Computed values

Crystal & Symmetry & Functional & Result \\
\hline
AlRhSe$_{3}$ (aluminum rhodium selenide) & Pnma & DFT-r2SCAN & shortest Al–Se distance 2.36 Å; shortest Rh–Se distance 2.50 Å \\
La2RhGa2 & C2/m & DFT-r2SCAN & closest Ga–Ga contact distance 2.48 Å; shortest Rh–Ga distance 2.55 Å; shortest La–Rh distance 2.90 Å \\
C$_{20}$H$_{18}$N$_{4}$NiO$_{6}$ & P$\bar{1}$ & r2SCAN+rVV10 & shortest H–O distance 0.97 Å; shortest N–H distance 1.04 Å; shortest H–C distance 1.07 Å; shortest C–O distance 1.27 Å; shortest N–C distance 1.32 Å; closest C–C contact distance 1.39 Å \\
Ag$_{2}$CuRhF$_{6}$ (silver copper rhodium fluoride) & P2$_{1}$/c & DFT-r2SCAN & shortest Rh–F distance 2.03 Å; shortest Cu–F distance 2.08 Å; shortest Ag–F distance 2.42 Å \\
Sc$_{4}$CoGe$_{8}$ (scandium cobalt germanide) & Pmm2 & DFT-r2SCAN & shortest Co–Ge distance 2.24 Å; closest Ge–Ge contact distance 2.53 Å; shortest Sc–Ge distance 2.82 Å \\
Ba$_{2}$Bi$_{3}$Sb$_{2}$ (barium bismuth antimonide) & C2/m & r2SCAN+rVV10 & shortest Bi–Sb distance 3.05 Å; closest Bi–Bi contact distance 3.28 Å; shortest Ba–Sb distance 3.60 Å \\
Sc$_{8}$C$_{3}$O & R$\bar{3}$m & DFT-r2SCAN & shortest Sc–C distance 2.26 Å; shortest Sc–O distance 2.28 Å \\
C$_{6}$H$_{3}$FeN$_{2}$O$_{5}$ & C2/c & r2SCAN+rVV10 & shortest N–H distance 1.02 Å; shortest C–H distance 1.10 Å; shortest C–O distance 1.25 Å; shortest C–N distance 1.33 Å; shortest Fe–O distance 1.90 Å \\
TlCe$_{4}$S$_{8}$ (thallium cerium sulfide) & C2/m & r2SCAN+rVV10 & shortest Ce–S distance 2.73 Å; shortest Tl–S distance 3.16 Å \\
La$_{3}$GaO$_{6}$ (lanthanum gallium oxide) & Cmc2$_{1}$ & DFT-r2SCAN & shortest Ga–O distance 1.85 Å; shortest La–O distance 2.34 Å \\
Ba$_{3}$Cu$_{2}$Zn$_{2}$P$_{4}$ (barium copper zinc phosphide) & P$\bar{3}$m1 & DFT-r2SCAN & shortest Cu–P distance 2.41 Å; shortest Zn–P distance 2.49 Å; shortest Ba–P distance 3.22 Å \\
Sr$_{2}$CuZn$_{2}$Sb$_{3}$ (strontium copper zinc antimonide) & P6$_{3}$/mmc & r2SCAN+rVV10 & shortest Cu–Sb distance 2.59 Å; shortest Zn–Sb distance 2.69 Å; shortest Sr–Sb distance 3.32 Å \\
Y2Pd4Ga3 & Cmce & DFT-r2SCAN & shortest Pd–Ga distance 2.53 Å; shortest Y–Pd distance 2.99 Å \\
Ba$_{3}$BiFe$_{2}$O$_{9}$ (barium bismuth iron oxide) & P$\bar{3}$m1 & r2SCAN+U & shortest Fe–O distance 1.99 Å; shortest Bi–O distance 2.11 Å; shortest Ba–O distance 2.84 Å \\
Mg2NbIr2 & Cmmm & DFT-r2SCAN & shortest Mg–Ir distance 2.72 Å; shortest Nb–Ir distance 2.73 Å \\
HfZn$_{3}$Ga$_{3}$ intermetallic & R$\bar{3}$m & DFT-r2SCAN & shortest Hf–Ga distance 2.75 Å; closest Zn–Zn contact distance 2.75 Å \\